Computed values

crystal & symmetry & method & result \\
\hline
HfRu2IrO8 & C2/m & PET-OMat-S (machine-learned potential) & volume of the unit cell (Z = 2) 271.6 Å³ \\
Sn2Ir2Ba & I4/mmm, tetragonal & r²SCAN+rVV10 & volume of the unit cell 236.2 Å³; number of atoms in the cell 10; volume per atom 23.62 Å³ \\
Zn3Pd2 & R-3m, rhombohedral & HSE06 & volume of the unit cell (hexagonal axes) 216.2 Å³; number of atoms in the cell 15; volume per atom 14.41 Å³ \\
CuAu-type GaInP2 & - & PBEsol & volume of the unit cell 90.39 Å³; number of formula units Z 1; volume per atom 22.60 Å³ \\
YRh6Si3P & P-6m2 & r2SCAN & volume of the unit cell (11 atoms) 157.3 Å³; volume per atom 14.30 Å³ \\
HAlO2 & R3m, rhombohedral & SCAN+rVV10 & volume of the unit cell (hexagonal axes, Z = 3) 92.78 Å³ \\
Bi2ZrAc3Sb3 & P63/mcm, hexagonal & r²SCAN+rVV10 & volume of the unit cell 569.9 Å³; number of formula units Z 2 \\
NpCs2Cl4F2 & I4/mmm, tetragonal & r²SCAN+U & volume of the unit cell 578.3 Å³; number of formula units Z 2 \\
Sn2Hg2Ba & I4/mmm, tetragonal & r2SCAN & volume of the unit cell 301.1 Å³; number of formula units Z 2 \\
PbGeP2 & I-42d, tetragonal & MS1 & volume of the unit cell 384.8 Å³; number of formula units Z 4 \\
InSbSe & Pm, monoclinic & r²SCAN+rVV10 & volume of the unit cell (6 atoms) 200.3 Å³; volume per atom 33.38 Å³ \\
ThCr3Cs2O12 & R3, rhombohedral & r2SCAN & volume of the unit cell (hexagonal axes) 933.1 Å³; number of atoms in the cell 54 \\
ScY5Sb6 & C2/m, monoclinic & PET-OMat-S (machine-learned potential) & volume of the unit cell (Z = 2) 700.8 Å³; volume per atom 29.20 Å³ \\
C7H3IN4 & P21, monoclinic & r²SCAN+D3(BJ) & volume of the unit cell (Z = 2) 392.5 Å³ \\
In2PSb & R3m, rhombohedral & PBE & volume of the unit cell (hexagonal axes, 12 atoms) 375.5 Å³ \\
Cu4CaSrSi4 & P4/mmm, tetragonal & r2SCAN & volume of the unit cell 166.6 Å³; number of formula units Z 1 \\